Simulation summary

At the DFT-r2SCAN level, Hf2GeSb in R3m, No. 160 shows a reflectivity at 450 nm of 44 %, a reflectivity at 550 nm of 47 %, a reflectivity at 633 nm of 46 % and a reflectivity at 650 nm of 46 %.
According to DFT-r2SCAN, CaYCu2Ge2 in P-3m1, No. 164 has a reflectivity at 450 nm of 39 %, a reflectivity at 550 nm of 58 %, a reflectivity at 633 nm of 61 % and a reflectivity at 650 nm of 60 %.